Tl$_{4}$Ce$_{3}$YS$_{8}$ [R$\bar{3}$m] was studied in r²SCAN+rVV10, where its field gradient Vzz (Y) equals 1.82 ×10²¹ V/m² and its field gradient's asymmetry (Y) equals 0.00. AgBrCl$_{2}$ [R$\bar{3}$m] was studied in r²SCAN+rVV10, where its field gradient Vzz (Ag) equals -0.23 ×10²¹ V/m², its field gradient's asymmetry (Ag) equals 0.00, its field gradient Vzz (Br) equals 130 ×10²¹ V/m², its field gradient's asymmetry (Br) equals 0.00, its quadrupole coupling size (Br) equals 970 MHz and its highest NQR line (Br) equals 485 MHz. V2Mo4Ge3C3 [C2/c] was studied in r2SCAN meta-GGA, where its field gradient Vzz (V) equals 0.73 ×10²¹ V/m², its field gradient's asymmetry (V) equals 0.13, its quadrupole coupling size (V) equals 0.924 MHz and its highest NQR line (V) equals 0.198 MHz. YTi$_{4}$Ir$_{5}$ [P4/mmm] was studied in r2SCAN meta-GGA, where its field gradient Vzz (Y) equals -11.5 ×10²¹ V/m² and its field gradient's asymmetry (Y) equals 0.00. Within r2SCAN meta-GGA, YNb$_{4}$N$_{6}$ [Cmcm] is found to have a field gradient Vzz (Y) of 6.88 ×10²¹ V/m² and a field gradient's asymmetry (Y) of 0.51. InSn$_{4}$Se$_{5}$ [Immm] was studied in r²SCAN+rVV10, where its field gradient Vzz (In) equals -0.20 ×10²¹ V/m², its field gradient's asymmetry (In) equals 0.65, its quadrupole coupling size (In) equals 3.77 MHz and its highest NQR line (In) equals 0.606 MHz. ordered SrIn$_{0.5}$Ga$_{1.5}$Al$_{2}$ [P$\bar{4}$m2] was studied in r2SCAN meta-GGA, where its field gradient Vzz (Sr) equals 1.92 ×10²¹ V/m², its field gradient's asymmetry (Sr) equals 0.11, its quadrupole coupling size (Sr) equals 14.1 MHz, its highest NQR line (Sr) equals 2.35 MHz, its field gradient Vzz (In) equals -11.1 ×10²¹ V/m² and its field gradient's asymmetry (In) equals 0.00. Sc$_{2}$InSn$_{2}$ [P4/mbm] was studied in r2SCAN meta-GGA, where its field gradient Vzz (Sc) equals 2.62 ×10²¹ V/m², its field gradient's asymmetry (Sc) equals 0.18, its quadrupole coupling size (Sc) equals 13.9 MHz, its highest NQR line (Sc) equals 2.97 MHz, its field gradient Vzz (In) equals -3.25 ×10²¹ V/m² and its field gradient's asymmetry (In) equals 0.00. Mg$_{2}$RhIrO$_{6}$ [R3] was studied in r2SCAN meta-GGA, where its field gradient Vzz (Rh) equals 4.19 ×10²¹ V/m² and its field gradient's asymmetry (Rh) equals 0.00. Ir2CrGa [I4/mmm] was studied in r2SCAN meta-GGA, where its field gradient Vzz (Cr) equals -1.53 ×10²¹ V/m², its field gradient's asymmetry (Cr) equals 0.00, its quadrupole coupling size (Cr) equals 5.56 MHz, its highest NQR line (Cr) equals 2.78 MHz, its field gradient Vzz (Ga) equals -0.75 ×10²¹ V/m² and its field gradient's asymmetry (Ga) equals 0.00. K$_{2}$MnBr$_{2}$F$_{2}$ [I4/mmm] was studied in r²SCAN+U, where its field gradient Vzz (K) equals 1.39 ×10²¹ V/m², its field gradient's asymmetry (K) equals 0.00, its quadrupole coupling size (K) equals 2.03 MHz, its highest NQR line (K) equals 1.01 MHz, its field gradient Vzz (Mn) equals -0.71 ×10²¹ V/m² and its field gradient's asymmetry (Mn) equals 0.00. Within r2SCAN meta-GGA, Y2H4Se [R-3m] is found to have a field gradient Vzz (Y) of 3.13 ×10²¹ V/m², a field gradient's asymmetry (Y) of 0.00, a field gradient Vzz (Se) of 4.85 ×10²¹ V/m² and a field gradient's asymmetry (Se) of 0.00. C18H26N4NiO4 [P-1] was studied in r²SCAN+rVV10, where its field gradient Vzz (Ni) equals -7.52 ×10²¹ V/m², its field gradient's asymmetry (Ni) equals 0.56, its quadrupole coupling size (Ni) equals 29.5 MHz and its highest NQR line (Ni) equals 15.5 MHz. La$_{2}$Fe$_{2}$B$_{2}$C [C2/m] was studied in r2SCAN meta-GGA, where its field gradient Vzz (B) equals 1.02 ×10²¹ V/m², its field gradient's asymmetry (B) equals 0.81, its quadrupole coupling size (B) equals 1.00 MHz, its highest NQR line (B) equals 0.555 MHz, its field gradient Vzz (C) equals -2.05 ×10²¹ V/m² and its field gradient's asymmetry (C) equals 0.15. Fr$_{2}$CuAsCl$_{6}$ [Fm$\bar{3}$m] was studied in r²SCAN+rVV10, where its field gradient Vzz (Fr) equals 0.00 ×10²¹ V/m², its field gradient Vzz (Cu) equals 0.00 ×10²¹ V/m², its field gradient Vzz (As) equals 0.00 ×10²¹ V/m², its field gradient Vzz (Cl) equals 17.9 ×10²¹ V/m², its field gradient's asymmetry (Cl) equals 0.00 and its quadrupole coupling size (Cl) equals 35.4 MHz. kotulskite (palladium monotelluride) was studied in r2SCAN meta-GGA, where its field gradient Vzz (Te) equals 1.79 ×10²¹ V/m² and its field gradient's asymmetry (Te) equals 0.00. Within r2SCAN meta-GGA, ScPd$_{5}$Au$_{6}$ [Immm] is found to have a field gradient Vzz (Sc) of 0.89 ×10²¹ V/m², a field gradient's asymmetry (Sc) of 0.93, a quadrupole coupling size (Sc) of 4.75 MHz and a highest NQR line (Sc) of 0.923 MHz. Within r2SCAN meta-GGA, CrIrPd$_{2}$ [P4/mmm] is found to have a field gradient Vzz (Cr) of 1.07 ×10²¹ V/m², a field gradient's asymmetry (Cr) of 0.00, a quadrupole coupling size (Cr) of 3.88 MHz, a highest NQR line (Cr) of 1.94 MHz and a field gradient Vzz (Pd) of -3.34 ×10²¹ V/m². Within r²SCAN+rVV10, Cs$_{2}$SrHg$_{2}$I$_{6}$ [C2/m] is found to have a field gradient Vzz (Cs) of -1.17 ×10²¹ V/m², a field gradient's asymmetry (Cs) of 0.25, a quadrupole coupling size (Cs) of 0.097 MHz, a highest NQR line (Cs) of 0.021 MHz, a field gradient Vzz (Sr) of -3.45 ×10²¹ V/m² and a field gradient's asymmetry (Sr) of 0.57. Within r2SCAN meta-GGA, ordered Zr$_{0.25}$Ti$_{0.75}$Sb$_{0.5}$P$_{0.5}$ [P3m1] is found to have a field gradient Vzz (Zr) of -0.77 ×10²¹ V/m², a field gradient's asymmetry (Zr) of 0.00, a quadrupole coupling size (Zr) of 3.26 MHz and a highest NQR line (Zr) of 0.979 MHz. La2RhPd3As4 [P-4m2] was studied in r2SCAN meta-GGA, where its field gradient Vzz (La) equals 1.30 ×10²¹ V/m², its field gradient's asymmetry (La) equals 0.79, its quadrupole coupling size (La) equals 6.48 MHz, its highest NQR line (La) equals 1.30 MHz, its field gradient Vzz (Rh) equals -1.63 ×10²¹ V/m² and its field gradient's asymmetry (Rh) equals 0.00. SrAg2In2 [I4/mmm] was studied in r2SCAN meta-GGA, where its field gradient Vzz (In) equals -4.92 ×10²¹ V/m², its field gradient's asymmetry (In) equals 0.00, its quadrupole coupling size (In) equals 91.8 MHz and its highest NQR line (In) equals 15.3 MHz. ordered Cs$_{0.5}$Rb$_{0.5}$GdS$_{2}$ [P$\bar{6}$m2] was studied in r²SCAN+rVV10, where its field gradient Vzz (Cs) equals -17.7 ×10²¹ V/m², its field gradient's asymmetry (Cs) equals 0.00, its quadrupole coupling size (Cs) equals 1.47 MHz, its highest NQR line (Cs) equals 0.314 MHz, its field gradient Vzz (Rb) equals -6.83 ×10²¹ V/m² and its field gradient's asymmetry (Rb) equals 0.00. K2PbCu(NO2)6 [Fmmm] was studied in r²SCAN+U, where its field gradient Vzz (K) equals -0.49 ×10²¹ V/m², its field gradient's asymmetry (K) equals 0.62, its quadrupole coupling size (K) equals 0.721 MHz, its highest NQR line (K) equals 0.383 MHz, its field gradient Vzz (Pb) equals -9.35 ×10²¹ V/m² and its field gradient's asymmetry (Pb) equals 0.15. NiTe$_{2}$O$_{5}$ [Pnma] was studied in r²SCAN+U, where its field gradient Vzz (Ni) equals 3.15 ×10²¹ V/m², its field gradient's asymmetry (Ni) equals 0.78, its quadrupole coupling size (Ni) equals 12.3 MHz and its highest NQR line (Ni) equals 6.75 MHz. Ca$_{3}$MgSn [Cmcm] was studied in r2SCAN meta-GGA, where its field gradient Vzz (Mg) equals 0.65 ×10²¹ V/m², its field gradient's asymmetry (Mg) equals 0.05, its quadrupole coupling size (Mg) equals 3.14 MHz, its highest NQR line (Mg) equals 0.942 MHz, its field gradient Vzz (Sn) equals -7.95 ×10²¹ V/m² and its field gradient's asymmetry (Sn) equals 0.43. Within r2SCAN meta-GGA, Hf$_{4}$ZrGa [C2/m] is found to have a field gradient Vzz (Zr) of 5.06 ×10²¹ V/m², a field gradient's asymmetry (Zr) of 0.31, a quadrupole coupling size (Zr) of 21.5 MHz, a highest NQR line (Zr) of 6.34 MHz, a field gradient Vzz (Ga) of -2.21 ×10²¹ V/m² and a field gradient's asymmetry (Ga) of 0.94. Within r2SCAN meta-GGA, Sr$_{2}$RhPt$_{3}$Sn$_{4}$ [P$\bar{4}$m2] is found to have a field gradient Vzz (Sr) of 1.55 ×10²¹ V/m², a field gradient's asymmetry (Sr) of 0.05, a quadrupole coupling size (Sr) of 11.4 MHz, a highest NQR line (Sr) of 1.91 MHz and a field gradient's asymmetry (Rh) of 0.00. Within r2SCAN meta-GGA, Fr4CuSi2O7 [P-1] is found to have a field gradient Vzz (Cu) of -2.57 ×10²¹ V/m², a field gradient's asymmetry (Cu) of 0.54, a quadrupole coupling size (Cu) of 13.6 MHz, a highest NQR line (Cu) of 7.15 MHz, a field gradient Vzz (Si) of -3.72 ×10²¹ V/m² and a field gradient's asymmetry (Si) of 0.49. Cs2Cd2Te2Se [C2/m] was studied in r²SCAN+rVV10, where its field gradient Vzz (Cs) equals 6.87 ×10²¹ V/m², its field gradient's asymmetry (Cs) equals 0.39, its quadrupole coupling size (Cs) equals 0.570 MHz, its highest NQR line (Cs) equals 0.120 MHz, its field gradient Vzz (Cd) equals 3.25 ×10²¹ V/m² and its field gradient's asymmetry (Cd) equals 0.87. Within r²SCAN+rVV10, BaInN [C2/m] is found to have a field gradient Vzz (Ba) of 9.85 ×10²¹ V/m², a field gradient's asymmetry (Ba) of 0.91, a quadrupole coupling size (Ba) of 56.2 MHz, a highest NQR line (Ba) of 31.7 MHz, a field gradient Vzz (In) of 8.38 ×10²¹ V/m² and a field gradient's asymmetry (In) of 0.30. Within r²SCAN+rVV10, CdSnAsP [Cc] is found to have a field gradient Vzz (Cd) of 3.69 ×10²¹ V/m², a field gradient's asymmetry (Cd) of 0.50, a field gradient Vzz (Sn) of 0.29 ×10²¹ V/m², a field gradient's asymmetry (Sn) of 0.86, a field gradient Vzz (As) of -15.8 ×10²¹ V/m² and a field gradient's asymmetry (As) of 0.66.